formula  symmetry  system  method  result
CoPdZn2  P4/mmm  -  r²SCAN  dNN(Co–Zn) 2.54 Å; dNN(Pd–Zn) 2.62 Å
KAgS  Pnma  -  r²SCAN+rVV10  rigidity modulus 6.4 GPa; elastic modulus (E) 17.0 GPa; Poisson ratio (ν) 0.33; ρ 3.25 g/cm³; bulk modulus B 14.7 GPa; universal anisotropic index 2.3
Cu₃Ga  Pm-3m  -  r²SCAN  λ at the reflectance dip 600 nm; reflectance at the dip minimum 64 %
4H-SiC  P6₃mc  vanadium-on-Si substitution, site 2a at 0 0 0, in the growth that favours it most  r²SCAN with HSE06 band edges  ΔEf(q = +1) with the Fermi energy at the VBM 1.26 eV; ΔEf(q = 0) with the Fermi energy at the VBM 2.74 eV; ΔEf(q = -1) with the Fermi energy at the VBM 4.97 eV; ΔEf(q = -2) with the Fermi energy at the VBM 8.79 eV